DFT results

* CsMgMn2I8 [R-3]: r2SCAN+U+rVV10 states at the Fermi level per eV per atom of its element (Mn 3d) 0.20, states at the Fermi level per eV per atom of its element (I 5p) 0.86
* orthorhombic Tm$_5$Si$_2$Sb$_2$ [Cmce]: r²SCAN absorption of a small sphere in water (400 to 700 nm) 15 μm²/μm³, absorption of a small sphere in water (700 to 1350 nm) 5.6 μm²/μm³
* CoInAs [Pmn21]: r²SCAN (remark: metallic, and in good metals electrons carry most of the heat) bulk over shear modulus 2.94, longitudinal sound speed 4.41 km/s, transverse sound speed 2.14 km/s, mean sound speed 2.40 km/s, Debye temperature 268 K, minimum lattice thermal conductivity 0.68 W/(m K)
* trigonal BiSrAsS$_6$ [P312]: r²SCAN (remark: doubtful: the cell and its end members may not have kept one structure) energy of mixing from SrBi2S6 and SrAs2S6 in the P-31m structure 16.43 meV/atom
* monoclinic Cu$_2$Sb$_2$S$_5$ [C2/m]: r2SCAN+rVV10 band centre from the Fermi level (filled shells, S 3p) -3.15 eV
* tetragonal cadmium arsenide (CdAs$_2$) [I4$_1$22], Te on the As site, growth conditions most conducive to defect formation: r2SCAN+rVV10 with HSE06 band edges (remark: further charges may be stable) formation energy with Fermi level at valence band top (charge +1) 0.22 eV, formation energy with Fermi level at valence band top (charge 0) 1.14 eV
* rhombohedral Al7Au3Tb [#167]: r²SCAN energy of formation -0.57 eV per atom
* monoclinic In$_{23}$AgSb$_8$S$_{48}$ [Pm]: HSEsol energy of formation -0.53 eV per atom
* Sr$_{0.375}$Ba$_{0.625}$Gd$_2$O$_4$ [Pnma], random substitutional alloy: r²SCAN energy of formation -3.49 eV per atom
* HfTiRu [Imma]: r²SCAN mean interband ε2 from 800 to 2500 nm 51
* KAgGeCl6 [F-43m]: PET-OMat-S (machine-learned potential) volume 25.8 Å³ per atom
* rhombohedral intermetallic SrNiPdGa [R3m]: r²SCAN quadrupole coupling size (Ni) 10.6 MHz, highest NQR line (Ni) 5.31 MHz, field gradient Vzz (Pd) 9.16 ×10²¹ V/m², field gradient's asymmetry (Pd) 0.00, quadrupole coupling size (Pd) 146 MHz, highest NQR line (Pd) 43.9 MHz